First-principles data

the Li-Cd-Bi compound LiCdBi (Cmcm, orthorhombic) was studied in rev-vdW-DF2, where its cell volume (12 atoms) equals 286.9 Å³.
Within PBEsol, cubic BaMoO₃ is found to have a volume of the conventional unit cell of 64.70 Å³ and a number of formula units Z of 1.
Within r2SCAN, the calcium palladium oxide CaPdO₂ (C2/m, monoclinic) is found to have a conventional cell volume of 105.0 Å³ and a number of atoms in the cell of 8.
Within r2SCAN, Ti₄Cr₂SiC₅ (P6₃/mmc, hexagonal) is found to have a unit cell volume of 252.7 Å³ and a number of formula units Z of 2.
Within r2SCAN, the copper cadmium gallium sulfide CuCdGaS₃ (Cm, monoclinic) is found to have a unit cell volume of 248.4 Å³ and a number of formula units Z of 2.
the mercury tin lead arsenide Hg₂SnPbAs₄ (I4̄2m, tetragonal) was studied in r2SCAN, where its unit cell volume equals 469.5 Å³, its number of atoms in the cell equals 16 and its volume per atom equals 29.35 Å³.
the lithium magnesium arsenide LiMgAs (P4/nmm, tetragonal) was studied in r2SCAN+rVV10, where its cell volume V (6 atoms) equals 118.5 Å³ and its volume per atom equals 19.75 Å³.
Ho3ReB7 (Cmcm) was studied in r2SCAN, where its conventional cell volume (44 atoms) equals 513.5 Å³.
Within MS0, the tungsten oxide WO₃ (P2₁/c, monoclinic) is found to have a cell volume (Z = 4) of 220.4 Å³ and a volume per atom of 13.78 Å³.
Within MS0, the magnesium indium nitride Mg₆In₂N (Fm3̄m, cubic) is found to have a unit cell volume (36 atoms) of 690.3 Å³.
Within HSE06, AlB2-type YB₂ (P6/mmm, hexagonal) is found to have a volume of the conventional unit cell (Z = 1) of 36.04 Å³ and a volume per atom of 12.01 Å³.
Within WC, the hafnium tin titanium sulfide HfSn₂TiS₈ (C2/m, monoclinic) is found to have a cell volume V of 529.5 Å³ and a number of formula units Z of 2.
Within PBEsol, the Ru-Mo compound Ru₄Mo₃ (R3̄m, rhombohedral) is found to have a cell volume V (hexagonal axes) of 298.9 Å³ and a number of atoms in the cell of 21.
Within rVV10, monazite-type SrSeO₄ is found to have a unit cell volume of 357.6 Å³ and a number of formula units Z of 4.
the potassium lutetium iodide K₃LuI₆ (R3, rhombohedral) was studied in r2SCAN+rVV10, where its conventional cell volume (hexagonal axes, Z = 3) equals 1353 Å³ and its volume per atom equals 45.11 Å³.
the cesium lithium aluminum fluoride Cs₂LiAlF₆ (R3̄m, rhombohedral) was studied in r2SCAN, where its unit-cell volume (hexagonal axes) equals 924.6 Å³, its number of atoms in the cell equals 60 and its volume per atom equals 15.41 Å³.